First-principles data

When potassium mercury oxide (K₂HgO₂) in I4/mmm, no. 139 is calculated with r2SCAN, the unit cell volume (10 atoms) is 213.3 Å³.
We ran PBEsol on NpF3 in P63/mmc and found that its conventional cell volume (8 atoms) is 103.7 Å³ and its volume per atom is 12.97 Å³.
We ran PBEsol+D4+SOC on GaB2NAs2 in P3m1 and found that its unit cell volume (Z = 1) is 76.60 Å³.
When rock-salt TiN in Fm-3m is calculated with AM05, the unit cell volume is 74.82 Å³ and the number of formula units Z is 4.
When barium calcium manganese oxide (BaCaMn₂O₆) in C222₁, no. 20 is calculated with PBEsol, the cell volume V is 463.2 Å³ and the number of formula units Z is 4.
When Cr₄GeC₂As in P6̄m2, no. 187 is calculated with PET-OMat-S (machine-learned potential), the volume of the unit cell (8 atoms) is 90.51 Å³.
When mercury phosphide (Hg₃P₂) in Ia3̄, no. 206 is calculated with MACE-MPA-0 (machine-learned potential), the unit cell volume is 2034 Å³ and the number of formula units Z is 16.
We ran PBEsol on titanium tin oxide (Ti₂SnO₆) in P3̄1m, no. 162 and found that its unit cell volume (9 atoms) is 96.57 Å³ and its volume per atom is 10.73 Å³.
When yttrium gold aluminum germanide (Y₃AuAl₃Ge₂) in P6̄2m, no. 189 is calculated with r2SCAN+SOC, the unit-cell volume (9 atoms) is 182.1 Å³ and the volume per atom is 20.24 Å³.
We ran r2SCAN on Y₂WMoSi₂C in Cm, no. 8 and found that its cell volume V (14 atoms) is 246.1 Å³.
When hafnium zirconium sulfide (Hf₂ZrS₆) in P3̄1m, no. 162 is calculated with PBE+D3(BJ), the unit cell volume (9 atoms) is 194.4 Å³ and the volume per atom is 21.60 Å³.
We ran PET-MAD-S 1.6 (machine-learned potential) on hcp Au and found that its cell volume (2 atoms) is 35.74 Å³.